First-principles data

BaAu2SnSe3S (P1) by r2SCAN+rVV10 → electron effective mass for density of states calculations 0.40 m₀, NC (300 K) 6.4e+18 cm^-3, energy separation between the two lowest conduction bands 1.24 eV, hole effective mass mp* 0.53 m₀, hole density-of-states effective mass 0.68 m₀, NV (300 K) 1.4e+19 cm^-3
C15H12ClN5O (P21) by r2SCAN+rVV10 → electron effective mass for density of states calculations 3.7 m₀, NC (300 K) 1.8e+20 cm^-3, energy separation between the two lowest conduction bands 0.00 eV, hole effective mass mp* 6.6 m₀, hole density-of-states effective mass 7.4 m₀, NV (300 K) 5.1e+20 cm^-3